Simulation summary

compound	symmetry	theory	net moment per formula unit [μB]
PtZn7Ge8As12P4	P1	r2SCAN	0.00
K2MgSnI6	P312	r²SCAN+rVV10	0.00
Hg₂TeSe	P3₂21	r²SCAN+rVV10	0.00
CsYCu₂OI₄	P2/m	r2SCAN	0.00